Computed values

At the r2SCAN+rVV10 level, PaRb2I8 [C2/m, #12] shows a magnetic moment per formula unit of 0.00 μB.
At the r2SCAN meta-GGA level, AlBiSiO5 [P2_1/c, #14] shows a magnetic moment per formula unit of 0.00 μB.
According to r2SCAN meta-GGA, yttrium oxysulphate (Y2O2(SO4)) [C2/c, #15] has a magnetic moment per formula unit of 0.00 μB.
At the r2SCAN meta-GGA level, Sc2SeS [R3m, #160] shows a magnetic moment per formula unit of 0.00 μB.